First-principles data

Task: estimate the PBE+D3(BJ) result for In5P2As3 (Imm2).
Answer: unit cell volume (20 atoms) 551.9 Å³ and volume per atom 27.60 Å³

Task: estimate the LDA result for β-K₂SO₄.
Answer: unit cell volume (Z = 4) 396.5 Å³

Task: estimate the r2SCAN result for trigonal NaLiV₂S₄ (P3̄m1).
Answer: unit cell volume 123.1 Å³ and number of formula units Z 1

Task: estimate the LDA result for cubic Pb₄C₃Ge (P4̄3m).
Answer: unit cell volume 166.4 Å³, number of atoms in the cell 8 and volume per atom 20.80 Å³

Q: What does PET-MAD-S 1.6 (machine-learned potential) give for tetragonal Li₂TlGaSe₄ (I4̄2m)?
A: The unit cell volume is 400.2 Å³ and the number of formula units Z is 2.

Task: estimate the r2SCAN+rVV10 result for Ag2BeSiTe4 (I-4).
Answer: unit cell volume (16 atoms) 441.8 Å³

Q: What does GFN1-xTB (tight binding) give for W4SSe7 (P3m1)?
A: The unit cell volume (12 atoms) is 223.0 Å³.

Q: What does r2SCAN+rVV10 give for monoclinic Zn₃Te₂Se (Cc)?
A: The unit cell volume (24 atoms) is 626.9 Å³.